crystal	symmetry	case	functional	remark	result
rock-salt magnesium oxide	-	B incorporated on the Mg sublattice adjacent to N incorporated on the O sublattice	PBE0	-	(−2/0) charge transition level above the VBM 6.62 eV
TiNiPdPt	#119	-	r2SCAN meta-GGA	-	atomic volume 14 A^3/atom
(100) ScRhZn4 surface	#216	Rh-terminated, with 2 Zn beneath, from the bulk band edges	r2SCAN meta-GGA	-	surface electron affinity 3.7 eV
(0001) MgZn2As2 surface	#164	-	r²SCAN+rVV10	-	E_surf 0.7 J m-2
ordered Hf0.75Ti0.25O2	#2	vacancy on the Ti sublattice	r²SCAN with HSE06 band edges	further charges may be stable	ZPL of the conduction-band-to-defect transition (initial charge state -3) 2.61 eV; relaxation energy for electron capture in charge state -3 1.34 eV; avg. phonon energy (e⁻ capture at q = -3) 54 meV; Huang–Rhys factor (lower bound) for electron capture in the -3 charge state 24.9; classical energy barrier to non-radiative electron capture by the defect in charge state -3 0.30 eV; luminescence peak if a centre of charge -3 captures an electron radiatively 1.27 eV
CaY2Te3	#164	-	DFT (PBEsol)	-	density of states N(E) averaged over approximately E_F ± 0.2 eV 0.406 states/eV per atom; Voigt–Reuss–Hill shear modulus 24.13 GPa; aggregate Young's modulus Y (VRH) 63.34 GPa; c11 86.84 GPa; c12 35.85 GPa; c13 45.68 GPa
Cd2Zn5S7	#160	-	Stillinger-Weber (force field)	-	c44 26.82 GPa; Poisson's ratio (Voigt–Reuss–Hill average) 0.323; longitudinal sound velocity v_l (polycrystalline) 5.364 km/s; polycrystalline transverse sound velocity 2.745 km/s; Debye temperature (elastic) 331.1 K
Ba2OTe	#129	-	r²SCAN+rVV10	without LO-TO splitting	ω_max(Γ) 380 cm⁻¹